Simulation summary

With WC, we obtain for LiThNTe in R-3m an electron effective mass of 0.44 m_e.
With r²SCAN+rVV10, we obtain for amorphous Sb37Se8Te55 (remark: a learned potential made the glass; this method failed its lab check; its conductivities tend to be low) a Allen-Feldman thermal conductivity (600 K) of 0.170 W/(m K).
With r²SCAN, we obtain for Ba4CaZn5 intermetallic in P4/mmm a mean Bader basin volume (Ba) of 31.2 Å³, a mean Bader basin volume (Ca) of 16.0 Å³ and a mean Bader basin volume (Zn) of 35.5 Å³.
With r²SCAN+rVV10, we obtain for Cs3RbAu2Bi2 in Pm an electron mass (along [10−1]) of 0.35 m_e and an electron mass (across that direction) of 0.29 m_e.
With r²SCAN+rVV10 shifted to the HSE06 gap, we obtain for C11H15CrN2O10 in C2/c a refractive index at long wavelengths of 1.71, an electronic permittivity of 2.93, a refractive index at 589 nm of 1.75, a birefringence at long wavelengths of 0.422, a birefringence at 589 nm of 0.477 and a Abbe number of 25.
With HSE06+D3, we obtain for ScHBr2 in P6_3/mmc a formation energy of -1.53 eV/atom.
Calculations on Nb3Pt4Ga2 intermetallic in C2/m with r²SCAN yield an electrons per atom (filled shells, Ga 4p) of 2.4 and a band centre from the Fermi level (filled shells, Ga 4p) of -4.15 eV.
With r²SCAN+rVV10, we obtain for CdSe in R3m a mean phonon frequency (Cd) of 99 cm-1 and a mean phonon frequency (Se) of 148 cm-1.
Calculations on K2ZrW3O12 in R-3m with r²SCAN yield an energy above hull of 42 meV/atom, a cohesive energy of 6.20 eV/atom, a density of 5.36 g/cm³ and a formation energy with spin-orbit coupling of -2.555 eV/atom.
With r²SCAN+SOC, we obtain for electrons in barium silver sulfide (Ba3Ag2S4) in C2/m a Seebeck coefficient at 900 K (doping 1e+18 per cm³) of -614 μV/K, a Seebeck coefficient at 900 K (doping 1e+19 per cm³) of -418 μV/K, a Seebeck coefficient at 900 K (doping 1e+20 per cm³) of -235 μV/K and a Seebeck coefficient at 900 K (doping 1e+21 per cm³) of -87 μV/K.
With r²SCAN, we obtain for scandium tin sulfide (Sc5Sn3S) in P6_3/mcm an interband ε2 (0.5 eV) of 52, an interband ε2 (0.75 eV) of 31, an interband ε2 (1 eV) of 25, an interband ε2 (1.25 eV) of 17, an interband ε2 (1.5 eV) of 16 and an interband ε2 (2 eV) of 20.
Calculations on LiMnCO7S in P2_1 with r²SCAN+U yield an electron density of states mass of 24 m_e, an effective density of conduction states at 300 K of 3e+21 per cm³, a distance to the next conduction band of its spin of 0.01 eV, a hole mass of 5.8 m_e, a hole density of states mass of 8.0 m_e and an effective density of valence states at 300 K of 5.6e+20 per cm³.
With r²SCAN+rVV10, we obtain for C9H7I2Mo in P-1 a bulk over shear modulus of 1.74, a longitudinal sound speed of 2.52 km/s, a transverse sound speed of 1.44 km/s, a mean sound speed of 1.60 km/s, a Debye temperature of 202 K and a minimum lattice thermal conductivity of 0.54 W/(m K).
With DD-RSH-CAM, we obtain for Ca vacancy in Ca4Al2Si2O11 in C2 (site 2a at 0 0 0) a transition level above valence band (0/-1) of 1.63 eV, a transition level below conduction band (0/-1) of 6.75 eV, a transition level above valence band (-1/-2) of 2.57 eV and a transition level below conduction band (-1/-2) of 5.82 eV.
With r²SCAN, we obtain for ReCdO4Cl in C2/m an electrons per atom (filled shells, Cl 3p) of 5.7 and a band centre from the valence band top (filled shells, Cl 3p) of -0.81 eV.
Calculations on nickel palladium arsenide (NiPdAs) in Pnma with r²SCAN yield a states at the Fermi level per eV per atom of its element (Ni 3d) of 0.67, a states at the Fermi level per eV per atom of its element (Pd 4d) of 0.36, a states at the Fermi level per eV per atom of its element (As 4s) of 0.070 and a states at the Fermi level per eV per atom of its element (As 4p) of 0.45.